Computed values

CrWF7 (P-1) | r2SCAN+U+rVV10 | ρ 5.18 g/cm3 | energy relative to competing phases 17 meV per atom